Simulation summary

Crystal & Symmetry & Method & Remark & Energy relative to the C2/m phase [meV atom⁻¹] \\
\hline
AsSb & P63mc & HSE06+D3(BJ) & doubtful: it includes the strain energy of another functional's geometry & 294.4 \\